First-principles data

formula; symmetry; method; remark; result
lanthanum nickel vanadium oxide (La₂NiVO₆); P-1; r²SCAN+U; -; magnetic moment 0.00 μB/formula unit
VCr₂Ir₃ intermetallic; Cmmm; r2SCAN; -; magnetic moment per formula unit 0.00 μB
sodium molybdenum selenide (NaMo₃Se₃); P6₃/m; r²SCAN+rVV10; -; net magnetisation per formula unit 0.00 μ_B
Pt₄CoAl₃ intermetallic; P3m1; r2SCAN; another spin order may be lower; magnetic moment 1.66 μB/formula unit
manganese gold copper nitride (Mn₂AuCuN); P4/mmm; WC; -; magnetic moment 0.00 μB per formula unit
Hf3Ni2Rh3B; P-62m; r2SCAN; -; total spin moment 0.00 μB/formula unit
cesium potassium palladium iodide (CsKPdI₆); F-43m; r2SCAN; -; total magnetic moment per formula unit 0.00 μB
CaZrF6; P21/m; r2SCAN; -; magnetic moment 0.00 μB/formula unit
GaCl; C2/m; HSE06+D3; -; total spin moment 0.00 μB per formula unit
chromium fluoride (Cr₂F₅); Fmmm; r²SCAN+U; -; total moment μ_tot 0.00 μB per formula unit
Be₂PN₃; Cmc2₁; r²SCAN+rVV10; -; magnetic moment per formula unit 0.00 μB
rubidium niobium oxide (Rb₃NbO₄); Pmn2₁; r2SCAN; -; magnetic moment per formula unit 0.00 μB
HfCd intermetallic; P4/nmm; r2SCAN; -; net magnetic moment 0.00 μB per formula unit
MnCo₄In₅ intermetallic; P4/mmm; optPBE-vdW; another spin order may be lower; magnetic moment 2.51 μB per formula unit
Mn2FeHf3Sb6; P-31m; r2SCAN; another spin order may be lower; total spin moment 11.69 μB per formula unit
potassium iridium arsenide (KIr₂As₂); I4/mmm; r²SCAN+rVV10; -; total magnetic moment 0.00 μB/formula unit
NaAlB₂O₅; P2₁; r2SCAN; -; net magnetisation per formula unit 0.00 μ_B
titanium tantalum nitride (TiTaN); P-3m1; r2SCAN; -; net moment per formula unit 0.00 μB
cesium silver antimonide (Cs₃Ag₃Sb₂); R-3m; PBEsol; -; total spin moment 0.00 μB per formula unit
Gd2Mn2O7; C2/m; HSE06; another spin order may be lower; magnetic moment 20.00 μB/formula unit
titanium tin oxide (Ti₃SnO₈); P-4m2; r2SCAN; -; magnetic moment 0.00 μB per formula unit
LiBC; P6₃/mmc; HSE06; -; net magnetic moment 0.00 μB/formula unit
Ta₂Ni₃Ga intermetallic; P6₃/mmc; r2SCAN; -; magnetic moment 2.49 μB per formula unit
KLuMgSe3; Cmcm; HSEsol; -; magnetic moment per formula unit 0.00 μB